Calculated properties

* AuAl<sub>2</sub> with 4 of 14 Al atoms replaced by Ga: r2SCAN meta-GGA excess volume relative to the pure elements 6.63 %, heat of formation -0.406 eV/atom, energy relative to the lowest-energy decomposition products 0.0032 eV/atom
* Cu<sub>4</sub>Al with 6 of 16 Cu atoms replaced by Au: r2SCAN meta-GGA excess volume relative to the pure elements -1.87 %, heat of formation -0.198 eV/atom, energy relative to the lowest-energy decomposition products -0.0070 eV/atom